First-principles data

r2SCAN+rVV10 predicts that La(001) deposited on V-terminated V3Si(111) has a work of separation of 2.61 J/m^2, a work of adhesion (capped at twice the metal surface energy) of 1.68 J/m^2, a contact angle θ of 0 degrees and a separation between the metal and substrate slabs of 1.94 angstrom. r2SCAN+rVV10 predicts that IrGe4(10-11) (P3121) with a SrMg(110) (Pm-3m) overlayer has a work of separation of 2.06 J/m^2, a minimum atom–atom distance between film and substrate of 2.62 angstrom and a work function difference (film minus the substrate) of -1.57 eV. r2SCAN+rVV10 gives I-42d CdGeAs2(101) on Pn-3m Cu2O(110) a work of separation of 1.04 J/m^2, a minimum atom–atom distance between film and substrate of 2.22 angstrom and an interface dipole Δ of -0.156 eV. r2SCAN+rVV10 predicts that Fm-3m LaBi(100) on P31c Si3N4(10-10) (remark: this method failed a lab check: work of separation) has a work of separation of 1.58 J/m^2. r2SCAN+rVV10 gives CuGaS2(101) (I-42d) with a Ga2AsP(100) (P-4m2) [zincblende (110)] overlayer a work of separation of 0.77 J/m^2, a minimum atom–atom distance between film and substrate of 2.15 angstrom and an interface dipole Δ of -0.35 eV. r2SCAN+rVV10 gives Pm(0001) (P63/mmc) with a CuAl2(110) (I4/mcm) overlayer a work of separation of 2.63 J/m^2, a minimum atom–atom distance between film and substrate of 2.94 angstrom and a work function difference (film minus the substrate) of 1.15 eV. r2SCAN+rVV10 predicts that La2Hf2O7(110) (Fd-3m) with a Gd3NbO7(100) (Cmcm) overlayer has a work of separation of 1.90 J/m^2, a minimum atom–atom distance between film and substrate of 2.13 angstrom and an interface dipole Δ of -0.98 eV. r2SCAN+rVV10 gives Cr(110) (Im-3m) with a Nb5Te4(100) (I4/m) overlayer a work of separation of 1.21 J/m^2, a minimum atom–atom distance between film and substrate of 2.60 angstrom and a work function difference (film minus the substrate) of -0.70 eV. r2SCAN+rVV10 gives R-3m Sr3P2O8(0001) on P-3m1 BaMg2Sb2(0001) a work of separation of 0.668 J/m^2, a minimum atom–atom distance between film and substrate of 2.11 angstrom and an interface dipole Δ of -2.23 eV. r2SCAN+rVV10 predicts that Pnma NiSi(111) on P42/mnm GeO2(100) (remark: this method failed a lab check: work of separation) has a work of separation of 1.42 J/m^2. r2SCAN+rVV10 gives AlP(100) (F-43m) with a Ca4Bi2O(001) (I4/mmm) overlayer a work of separation of 0.96 J/m^2, a minimum atom–atom distance between film and substrate of 2.69 angstrom and an interface dipole Δ of -0.85 eV. r2SCAN+rVV10 predicts that RbNdO2(0001) (R-3m) with a Ni(111) (Fm-3m) overlayer (remark: this method failed a lab check: work of separation) has a work of separation of 0.456 J/m^2. r2SCAN+rVV10 predicts that MgTa2O6(100) (P42/mnm) with a GaN(110) (F-43m) overlayer has a work of separation of 3.21 J/m^2, a minimum atom–atom distance between film and substrate of 1.87 angstrom and an interface dipole Δ of -0.909 eV. r2SCAN+rVV10 predicts that MoTe2(0001) (P63/mmc) with a KDyS2(10-11) (R-3m) overlayer, lattice match 2 has a work of separation of 0.236 J/m^2, a minimum atom–atom distance between film and substrate of 3.34 angstrom and an interface dipole Δ of -0.818 eV. r2SCAN+rVV10 predicts that Sr2Nb2O7(010) (Cmc21) with a NbFeSb(100) (F-43m) overlayer has a work of separation of 1.36 J/m^2 and a minimum atom–atom distance between film and substrate of 1.95 angstrom. r2SCAN+rVV10 predicts that Fm-3m ScS(100) on Fm-3m MgO(100) (remark: this method failed a lab check: work of separation) has a work of separation of 0.50 J/m^2. r2SCAN+rVV10 gives ZrO2(210) (Pca21) with a NaNO3(10-11) (R-3c) overlayer a work of separation of 0.975 J/m^2, a minimum atom–atom distance between film and substrate of 2.21 angstrom and an interface dipole Δ of -0.505 eV. r2SCAN+rVV10 predicts that InGaO3(11-20) (P63/mmc) with a BaTiO3(010) (Amm2) overlayer has a work of separation of 1.43 J/m^2, a minimum atom–atom distance between film and substrate of 1.90 angstrom and an interface dipole Δ of 0.222 eV. r2SCAN+rVV10 gives I-42m Cu2CdGeTe4(110) on Fm-3m SrCl2(110) a work of separation of 0.32 J/m^2, a minimum atom–atom distance between film and substrate of 2.25 angstrom and an interface dipole Δ of 1.17 eV. r2SCAN+rVV10 predicts that HfC(100) (Fm-3m) with a TiAl(110) (P4/mmm) overlayer has a work of separation of 2.42 J/m^2, a minimum atom–atom distance between film and substrate of 2.07 angstrom and a work function difference (film minus the substrate) of -0.22 eV. r2SCAN+rVV10 predicts that FeSi(100) (P213) with a NaF(100) (Fm-3m) overlayer has a work of separation of 0.776 J/m^2, a minimum atom–atom distance between film and substrate of 2.15 angstrom and an interface dipole Δ of -2.23 eV. r2SCAN+rVV10 predicts that GeTe(110) (Fm-3m) with a BN(110) (F-43m) overlayer has a work of separation of 0.30 J/m^2, a minimum atom–atom distance between film and substrate of 3.28 angstrom and an interface dipole Δ of -0.02 eV. r2SCAN+rVV10 predicts that Sb2S3(100) (Pnma) with a Nb3Pt(100) (Pm-3n) overlayer (remark: this method failed a lab check: work of separation) has a work of separation of 2.95 J/m^2. r2SCAN+rVV10 predicts that Fm-3m NaBr(100) on P-4m2 AlInAs2(001) [zincblende (100)] has a work of separation of 0.480 J/m^2, a minimum atom–atom distance between film and substrate of 3.05 angstrom and an interface dipole Δ of -1.01 eV. r2SCAN+rVV10 gives Cmc21 SrBi2Ta2O9(100) on I-4 Cu2ZnSnS4(001), fit 3 a work of separation of 0.825 J/m^2, a minimum atom–atom distance between film and substrate of 1.99 angstrom and an interface dipole Δ of -1.41 eV. r2SCAN+rVV10 gives PtS(101) (P42/mmc) with a BaTe(100) (Fm-3m) overlayer a work of separation of 0.979 J/m^2, a minimum atom–atom distance between film and substrate of 2.73 angstrom and an interface dipole Δ of -1.83 eV. r2SCAN+rVV10 predicts that 4H SiC(11-20) with a SrO(100) (Fm-3m) overlayer has a work of separation of 1.86 J/m^2, a minimum atom–atom distance between film and substrate of 1.82 angstrom and an interface dipole Δ of -5.43 eV. r2SCAN+rVV10 predicts that P42/mnm TiO2(100) on R-3c LaAlO3(11-20) has a work of separation of 2.39 J/m^2, a minimum atom–atom distance between film and substrate of 1.85 angstrom and an interface dipole Δ of 0.791 eV. r2SCAN+rVV10 gives Fe(110) deposited on Ta2C(01−11) a work of separation of 4.17 J/m^2, a work of adhesion (capped at twice the metal surface energy) of 4.17 J/m^2, a contact angle θ of 62 degrees and a separation between the metal and substrate slabs of 2.05 angstrom. r2SCAN+rVV10 predicts that Ba5Nb4O15(0001) (P-3m1) with a K2SO4(100) (Pnma) overlayer has a work of separation of 0.784 J/m^2, a minimum atom–atom distance between film and substrate of 2.59 angstrom and an interface dipole Δ of 0.00725 eV. r2SCAN+rVV10 gives Sm2O2S(0001) (P-3m1) with a CuBS2(110) (I-42d) overlayer a work of separation of 0.442 J/m^2, a minimum atom–atom distance between film and substrate of 1.99 angstrom and an interface dipole Δ of 0.545 eV. r2SCAN+rVV10 gives SrMg2Sb2(0001) (P-3m1) with a CaZrO3(010) (Pnma) overlayer a work of separation of 1.34 J/m^2, a minimum atom–atom distance between film and substrate of 2.01 angstrom and an interface dipole Δ of -1.02 eV.